Computed values

Pt3CoCa2 (C2/m, monoclinic) by LDA => magnetic moment 0.00 μB per formula unit
MnVSr3O8 (R3m, rhombohedral) by GGA-PBEsol (remark: another spin order may be lower) => magnetic moment 2.00 μB per formula unit
Zr3Hf (Pm-3m, cubic) by r²SCAN => magnetic moment 0.00 μB per formula unit
Li3TeF (Pm-3m, cubic) by HSE => magnetic moment 0.00 μB per formula unit